Computed values

Zr2Ti2Fe2As3 in No. 38 / SevenNet-l3i5 (machine-learned potential) / unit-cell volume (18 atoms): 283.5 Å³
BiSc3O6 in Pbcm / r²SCAN+rVV10 / unit-cell volume (40 atoms): 505.6 Å³
ScTiGe in No. 129 / PET-OMat-S (machine-learned potential) / unit-cell volume: 111.9 Å³ / number of formula units Z: 2 / volume per atom: 18.65 Å³
CaCdSi in No. 129 / HSE06 / unit-cell volume: 140.4 Å³ / number of formula units Z: 2 / volume per atom: 23.41 Å³
Cd3BeS4 in No. 31 / r²SCAN+rVV10 / unit-cell volume (16 atoms): 348.6 Å³
Hf3ZrO8 in Pm / PBEsol / unit-cell volume (12 atoms): 116.9 Å³
Ba2TaP3 in No. 62 / r²SCAN / unit-cell volume (Z = 4): 717.8 Å³ / volume per atom: 29.91 Å³
Co2VSi2 in No. 139 / LDA / unit-cell volume (10 atoms): 118.1 Å³
CuGeAsS in No. 160 / r²SCAN / unit-cell volume (hexagonal axes, Z = 3): 240.6 Å³
brookite TiO2 in Pbca / PET-MAD-S 1.6 (machine-learned potential) / unit-cell volume: 257.3 Å³ / number of atoms in the cell: 24 / volume per atom: 10.72 Å³
CoNiGeSi in P21/m / PBEsol / unit-cell volume: 98.33 Å³ / number of formula units Z: 2
Ni9Hf4Ti5 in P31m / MACE-MPA-0 (machine-learned potential) / unit-cell volume: 266.5 Å³ / number of atoms in the cell: 18
Ca2ZnAl7 in No. 115 / r²SCAN / unit-cell volume: 205.6 Å³ / number of atoms in the cell: 10
Ba3SrMg2Si4O14 in No. 8 / PBEsol / unit-cell volume (48 atoms): 707.1 Å³
CaMg2CdTeSe3 in No. 71 / r²SCANh / unit-cell volume (16 atoms): 388.2 Å³
coloradoite (mercuric telluride) / PET-OMat-S+D3(BJ) (machine-learned potential) / unit-cell volume: 281.4 Å³ / number of formula units Z: 4
IrPd3 in No. 139 / r²SCAN / unit-cell volume: 117.1 Å³ / number of atoms in the cell: 8 / volume per atom: 14.63 Å³
GeCl2F in No. 139 / PET-MAD-S 1.6 (machine-learned potential) / unit-cell volume (16 atoms): 390.7 Å³
MgHgS2 in P4/mmm / PBE / unit-cell volume: 80.07 Å³ / number of formula units Z: 1
ordered Zr0.5Ti0.5O2 in No. 13 / r²SCAN / unit-cell volume: 127.2 Å³ / number of atoms in the cell: 12
K2TeI4Cl2 in No. 12 / r²SCAN+rVV10 / unit-cell volume: 663.5 Å³ / number of atoms in the cell: 18
strontium digallide in No. 191 / optB88-vdW / unit-cell volume (3 atoms): 77.41 Å³
Sr2Au3In6 in No. 189 / r²SCAN / unit-cell volume (11 atoms): 285.7 Å³
Co3Cu4Ti in No. 156 / PBEsol / unit-cell volume: 91.93 Å³ / number of formula units Z: 1
PtGa2SiS6 in P21/c / HSE06+D3 / unit-cell volume (40 atoms): 787.2 Å³ / volume per atom: 19.68 Å³
Pt3AlPb2I2 in No. 44 / rev-vdW-DF2 / unit-cell volume (Z = 2): 421.6 Å³
LaAgTa2O7 in No. 119 / PET-OMat-S (machine-learned potential) / unit-cell volume (Z = 2): 332.4 Å³
CdZnGaAl2 in I4mm / PBEsol / unit-cell volume (10 atoms): 182.1 Å³
L10 AuCu in P4/mmm / HSE06 (remark: doubtful: it relaxed to a cell whose proportions differ from the given one's by over 8%) / unit-cell volume: 29.64 Å³ / number of atoms in the cell: 2
In3Al2N4Sb in No. 44 / PBEsol / unit-cell volume: 343.3 Å³ / number of formula units Z: 2 / volume per atom: 17.17 Å³
wurtzite AlP in P63mc / LAK / unit-cell volume (Z = 2): 83.11 Å³ / volume per atom: 20.78 Å³
La3Ni in Pnma / LDA / unit-cell volume (16 atoms): 432.0 Å³ / volume per atom: 27.00 Å³